First-principles data

| crystal | symmetry | method | result |
|---|---|---|---|
| BiCr2SbO8 | Cmmm | r2SCAN+U | main component Vzz of the EFG tensor at Bi 29.9 ×10²¹ V/m²; asymmetry parameter of the electric field gradient at Bi 0.89; absolute value of the nuclear quadrupole coupling constant of bismuth 305 MHz; highest nuclear quadrupole resonance frequency of bismuth 47.4 MHz; main component Vzz of the EFG tensor at Cr 1.86 ×10²¹ V/m²; asymmetry parameter of the electric field gradient at Cr 0.06 |
| HgInSeCl | P3m1 | r2SCAN+rVV10 | main component Vzz of the EFG tensor at In -8.00 ×10²¹ V/m²; asymmetry parameter of the electric field gradient at In 0.00; absolute value of the nuclear quadrupole coupling constant of indium 149 MHz; highest nuclear quadrupole resonance frequency of indium 24.9 MHz; main component Vzz of the EFG tensor at Se -7.71 ×10²¹ V/m²; asymmetry parameter of the electric field gradient at Se 0.00 |
| CsGdCdSe3 | Cmcm | r2SCAN+rVV10 | main component Vzz of the EFG tensor at Cs 4.82 ×10²¹ V/m²; asymmetry parameter of the electric field gradient at Cs 0.18; absolute value of the nuclear quadrupole coupling constant of cesium 0.399 MHz; highest nuclear quadrupole resonance frequency of cesium 0.085 MHz; main component Vzz of the EFG tensor at Gd 7.38 ×10²¹ V/m²; asymmetry parameter of the electric field gradient at Gd 0.47 |
| LiTlTcF6 | P-31c | r2SCAN meta-GGA | main component Vzz of the EFG tensor at Tc 1.68 ×10²¹ V/m²; asymmetry parameter of the electric field gradient at Tc 0.00; absolute value of the nuclear quadrupole coupling constant of technetium 5.25 MHz; highest nuclear quadrupole resonance frequency of technetium 0.874 MHz; main component Vzz of the EFG tensor at F 10.2 ×10²¹ V/m²; asymmetry parameter of the electric field gradient at F 0.20 |
| Rb3SnBr7 | Cm | r2SCAN+rVV10 | main component Vzz of the EFG tensor at Sn 5.02 ×10²¹ V/m²; asymmetry parameter of the electric field gradient at Sn 0.00 |
| Sr3Fe2O5Cl2 | I4/mmm | r2SCAN+U | main component Vzz of the EFG tensor at Fe 5.64 ×10²¹ V/m²; asymmetry parameter of the electric field gradient at Fe 0.00; main component Vzz of the EFG tensor at Cl 0.91 ×10²¹ V/m²; asymmetry parameter of the electric field gradient at Cl 0.00; absolute value of the nuclear quadrupole coupling constant of chlorine 1.80 MHz; highest nuclear quadrupole resonance frequency of chlorine 0.901 MHz |
| Na2MnAuBr6 | P1 | r2SCAN+U+rVV10 | main component Vzz of the EFG tensor at Mn -1.43 ×10²¹ V/m²; absolute value of the nuclear quadrupole coupling constant of manganese 11.4 MHz; highest nuclear quadrupole resonance frequency of manganese 3.37 MHz |
| C14H14N2NiO5S2 | P-1 | r2SCAN+rVV10 | main component Vzz of the EFG tensor at Ni -5.44 ×10²¹ V/m²; asymmetry parameter of the electric field gradient at Ni 0.59; absolute value of the nuclear quadrupole coupling constant of nickel 21.3 MHz; highest nuclear quadrupole resonance frequency of nickel 11.3 MHz |